{"compound": "AuBi₄Pt₃Sr₂", "space_group": "P4̄m2, #115", "method": "r2SCAN+rVV10", "field gradient Vzz (Sr) [×10²¹ V/m²]": -0.81, "field gradient's asymmetry (Sr)": 0.19, "quadrupole coupling size (Sr) [MHz]": 5.98, "highest NQR line (Sr) [MHz]": 0.994}
{"compound": "A-site-ordered perovskite Cu₃O₁₂Sn₄Sr", "method": "r2SCAN+U", "highest zone-centre line's slope with pressure [cm⁻¹ per GPa]": 5.59, "highest zone-centre line's Grüneisen parameter": 1.63, "highest Raman-active line's slope with pressure [cm⁻¹ per GPa]": 5.59, "least Grüneisen parameter of a zone-centre line above 50 cm⁻¹": 0.14, "bulk modulus under hydrostatic pressure [GPa]": 199, "highest vibration at Γ, without the longitudinal shift [cm⁻¹]": 682}
{"compound": "strontium magnesium molybdenum oxide (Sr₂MgMoO₆)", "space_group": "I4/m, #87", "system": "Pr-for-Sr substitution", "method": "HSE", "remark": "further charges may be stable; 4f levels left out", "transition level above valence band (+1/0) [eV]": 3.18, "transition level below conduction band (+1/0) [eV]": 0.36}
{"compound": "CrTi₄", "space_group": "I4/m, #87", "system": "(001) biaxial strain, ε = -1.5%", "method": "CHGNet 0.3.0 (machine-learned potential)", "lowest optical phonon at the zone centre (negative if imaginary) [cm⁻¹]": 95.54}